Computed values

| compound | space group | system | functional | remark | hole mass (harmonic mean over directions) [m_e] |
|---|---|---|---|---|---|
| MgIn2GeO6 | R-3 | - | BLYP | - | 1.830 |
| C8H18N2O4 | C2/m | at 1 GPa | vdW-DF | doubtful | 4.059 |